First-principles data

Task: estimate the r²SCAN, from the Fermi surface result for rhodium aluminide (RhAl) (P2₁3, #198).
Answer: ⟨ω_p⟩ 1.36 eV